DFT (PBEsol) predicts that ordered Cd$_{0.5}$Zn$_{0.5}$O (P$\bar{4}$m2) (remark: doubtful) has a mean coefficient of linear thermal expansion at T = 300 K of 2.265 ppm/°C.
DFT (PBEsol) gives zinc-blende cadmium sulfide (F$\bar{4}$3m) (remark: doubtful) a mean coefficient of linear thermal expansion at T = 300 K of 3.744 ppm/°C. Experiment gives CdS (wurtzite, P63mc) a linear thermal expansion coefficient of 4 10⁻⁶/K.
DFT (PBEsol) predicts that Sr (Fm-3m) (remark: doubtful: differences from other cells or methods may come from unequal k-meshes, smearings or other settings) has a mean coefficient of linear thermal expansion at T = 300 K of 22.52 ppm/°C and a Grüneisen parameter at 300 K of 1.063. Experiment gives it a linear thermal expansion coefficient of 22.5 10⁻⁶/K (298 K) and a Grüneisen parameter of 1.1 (298 K, approximate).
DFT (PBEsol) predicts that TaSi$_2$C$_3$ (I$\bar{4}$m2) (remark: doubtful: differences from other cells or methods may come from unequal k-meshes, smearings or other settings) has a mean coefficient of linear thermal expansion at T = 300 K of 1.489 ppm/°C and a Grüneisen parameter at 300 K of 0.400.
DFT (PBEsol) predicts that chalcopyrite CuGaTe2 (I-42d) (remark: doubtful: differences from other cells or methods may come from unequal k-meshes, smearings or other settings) has a mean coefficient of linear thermal expansion at T = 300 K of 8.185 ppm/°C and a Grüneisen parameter at 300 K of 0.917. In experiments on it, the linear thermal expansion coefficient is 6.9 10⁻⁶/K.